{"compound": "Ac2H4Se", "space_group": "R-3m", "method": "r²SCAN", "m_e* (DOS) [mₑ]": 5.3, "effective density of states at the conduction band edge at 300 K [per cm³]": 3e+20, "energy separation to the next conduction band [eV]": 0.27, "hole effective mass m_h* [mₑ]": 0.71, "m*_DOS,h [mₑ]": 0.97, "valence band effective density of states N_v at 300 K [per cm³]": 2.4e+19}